Compound; Space group; Method; Cell volume V [Å³]; Number of formula units Z
Ru2NbSn; I4/mmm, tetragonal; r²SCAN; 128.2; 2